Calculated properties

| compound | symmetry | functional | Cr 3d partial density of states at the Fermi level per eV per Cr atom | Ni 3d partial density of states at the Fermi level per eV per Ni atom |
|---|---|---|---|---|
| CrNi5 | Cmmm, No. 65 | r²SCAN | 1.58 | 0.80 |